Computed values

| Formula | Space group | Method | Result |
|---|---|---|---|
| Al8O7Cl8 | No. 35 | r2SCAN+rVV10 | cell volume V 702.4 Å³; number of atoms in the cell 46; volume per atom 15.27 Å³ |
| cubic hafnium(IV) nitride | - | hybrid DFT (HSE06) | cell volume V 300.1 Å³; number of atoms in the cell 28 |
| Mg2HgZnSeTe3 | No. 38 | DFT (r2SCAN) | cell volume V 990.5 Å³; number of formula units Z 4 |
| InGaAlP3 | Cm | PET-OMat-S (machine-learned potential) | cell volume V 270.7 Å³; number of atoms in the cell 12 |
| Sr2CaNi9 | No. 160 | SevenNet-l3i5 (machine-learned potential) | cell volume V (hexagonal axes) 549.0 Å³; number of atoms in the cell 36; volume per atom 15.25 Å³ |
| CsYbF3 | Pm-3m | DFT (r2SCAN) | cell volume V (Z = 1) 86.71 Å³ |
| MnMoN2 | No. 187 | DFT (PBEsol) | cell volume V (8 atoms) 72.16 Å³; volume per atom 9.020 Å³ |
| rock-salt scandium bismuthide | - | DFT (r2SCAN) | cell volume V (8 atoms) 217.2 Å³; volume per atom 27.15 Å³ |
| β-manganese pyrovanadate | - | DFT (r2SCAN) | cell volume V 272.8 Å³; number of formula units Z 2 |
| C54H58Ge2 | No. 2 | PET-OMAD-S+D3(BJ) (machine-learned potential) | cell volume V (114 atoms) 1016 Å³ |
| VTiSiC3 | No. 156 | DFT (PBEsol) | cell volume V 68.52 Å³; number of atoms in the cell 6 |
| TiMoAlC | No. 164 | DFT (PBEsol) | cell volume V (Z = 2) 106.3 Å³ |